{"compound": "Al5InN6", "space_group": "C2/m", "method": "DFT-LDA", "cell volume V (Z = 2) [Å³]": 212.3}
{"compound": "rhombohedral dibismuth tritelluride", "space_group": "R-3m", "method": "DFT-LDA", "unit cell volume (hexagonal axes) [Å³]": 492.0, "number of formula units Z": 3, "volume per atom [Å³]": 32.80}
{"compound": "orthorhombic RbCdPuTe3", "space_group": "Cmcm", "method": "r²SCAN+rVV10", "unit cell volume (24 atoms) [Å³]": 865.2}
{"compound": "orthorhombic ScWO4", "space_group": "Cmmm", "method": "r2SCAN meta-GGA", "cell volume V [Å³]": 138.9, "number of atoms in the cell": 12, "volume per atom [Å³]": 11.58}
{"compound": "trigonal Ba2C6N", "space_group": "P-3m1", "method": "r2SCAN meta-GGA", "unit cell volume (9 atoms) [Å³]": 135.1, "volume per atom [Å³]": 15.01}
{"compound": "trigonal YPd3Bi3", "space_group": "P3", "method": "r²SCAN+rVV10", "conventional cell volume [Å³]": 1506, "number of atoms in the cell": 63}
{"compound": "rock-salt lithium iodide", "method": "r²SCAN+rVV10, at 300 K with vibrations", "volume of the conventional unit cell (8 atoms) [Å³]": 222.7}
{"compound": "tetragonal SrSbSe2F", "space_group": "P4/nmm", "method": "rev-vdW-DF2", "volume of the conventional unit cell [Å³]": 242.1, "number of atoms in the cell": 10}
{"compound": "tetragonal calcium difluoride", "space_group": "P42/mnm", "method": "DFT (PBEsol)", "unit cell volume (Z = 2) [Å³]": 94.11, "volume per atom [Å³]": 15.68}
{"compound": "monoclinic NiMo3Te3", "space_group": "P21/m", "method": "r²SCAN+rVV10", "volume of the unit cell [Å³]": 338.7, "number of formula units Z": 2}
{"compound": "orthorhombic Co3Pd", "space_group": "Imm2", "method": "DFT (PBEsol)", "volume of the conventional unit cell [Å³]": 92.49, "number of atoms in the cell": 8, "volume per atom [Å³]": 11.56}
{"compound": "rhombohedral V2IrC", "space_group": "R-3m", "method": "r²SCAN+SOC", "unit cell volume (hexagonal axes, Z = 3) [Å³]": 137.0}
{"compound": "orthorhombic Sr2NiCuGa2", "space_group": "Ibam", "method": "r2SCAN meta-GGA", "volume of the conventional unit cell (Z = 4) [Å³]": 558.5}
{"compound": "rhombohedral Mg8Au6Al", "space_group": "R-3", "method": "r2SCAN meta-GGA", "unit cell volume (hexagonal axes, 45 atoms) [Å³]": 880.6, "volume per atom [Å³]": 19.57}
{"compound": "orthorhombic titanium monoboride", "space_group": "Cmcm", "method": "DFT-LDA", "unit-cell volume (8 atoms) [Å³]": 80.97}
{"compound": "CsCl-type ScCu", "method": "DFT (PBEsol)", "unit-cell volume [Å³]": 33.14, "number of atoms in the cell": 2}
{"compound": "cubic In3Se4", "space_group": "Fd-3m", "method": "r2SCAN meta-GGA", "volume of the unit cell [Å³]": 1552, "number of formula units Z": 8}
{"compound": "tetragonal Ir3Ge", "space_group": "I4/mcm", "method": "DFT-LDA", "unit cell volume [Å³]": 222.2, "number of formula units Z": 4, "volume per atom [Å³]": 13.89}
{"compound": "cubic PrPt2", "space_group": "Fd-3m", "method": "vdW-DF-cx", "unit-cell volume [Å³]": 463.4, "number of atoms in the cell": 24, "volume per atom [Å³]": 19.31}
{"compound": "tetragonal yttrium orthotantalate", "space_group": "P-4m2", "method": "MACE-MPA-0 (machine-learned potential)", "cell volume [Å³]": 70.06, "number of atoms in the cell": 6}
{"compound": "KAg2F4", "space_group": "C2/c", "method": "r2SCAN meta-GGA", "cell volume V (28 atoms) [Å³]": 455.6, "volume per atom [Å³]": 16.27}
{"compound": "tetragonal FePd3Ni4", "space_group": "I4/mmm", "method": "EAM (force field)", "unit-cell volume (Z = 2) [Å³]": 203.1}
{"compound": "rhombohedral Hg2Cd3SSe4", "space_group": "R3m", "method": "Stillinger-Weber (force field)", "unit-cell volume (hexagonal axes, 30 atoms) [Å³]": 816.9}
{"compound": "Mn3Se2S4", "space_group": "Pbca", "method": "r2SCAN meta-GGA", "volume of the unit cell [Å³]": 709.2, "number of formula units Z": 4, "volume per atom [Å³]": 19.70}